First-principles data

CoFe2CrO6 (R3, #146)
functional: r2SCAN+U
unit cell volume (hexagonal axes, 30 atoms): 289.2 Å³

Ti3NSe (Cmcm)
functional: DFT-r2SCAN
volume of the conventional unit cell (Z = 4): 268.0 Å³
volume per atom: 13.40 Å³

Na4Y2ScInS8 (C2/m, #12)
functional: DFT-PBEsol
unit-cell volume: 678.1 Å³
number of atoms in the cell: 32
volume per atom: 21.19 Å³

Pb2CdSn3S6 (C2/m, #12)
functional: PET-OMAD-S (machine-learned potential)
unit cell volume (Z = 2): 572.6 Å³

tungsten sulfoselenide (C2/m, #12)
functional: GFN1-xTB (tight binding)
remark: doubtful: it relaxed to a cell whose proportions differ from the given one's by over 8%
conventional cell volume: 215.3 Å³
number of atoms in the cell: 12

Mg7PbSe6Te2 (Amm2, #38)
functional: PBE+D3(BJ)
unit cell volume: 948.9 Å³
number of formula units Z: 2
volume per atom: 29.65 Å³

Ba2SrCu3As3 (R32, #155)
functional: r2SCAN+D3(BJ)-ATM
volume of the unit cell (hexagonal axes, 54 atoms): 1285 Å³

K4PbNp3O12 (Im-3m, #229)
functional: DFT-r2SCAN
cell volume V: 648.0 Å³
number of atoms in the cell: 40